DFT results

- Co2Mg2Sn (P4/mbm, No. 127): r²SCAN plasma energy 2.16 eV, vF,rms 2.01 ×10⁵ m/s, λ × ρ0 24.5 ×10⁻¹⁶ Ω m², ωp,min 1.18 eV, ωp,max 2.50 eV, resistivity × MFP along the best axis 19.2 ×10⁻¹⁶ Ω m²
- WAl5 (R-3c): r²SCAN plasma energy 3.96 eV, vF,rms 6.14 ×10⁵ m/s, λ × ρ0 21.5 ×10⁻¹⁶ Ω m², ωp,min 3.92 eV, ωp,max 3.98 eV, resistivity × MFP along the best axis 21.0 ×10⁻¹⁶ Ω m²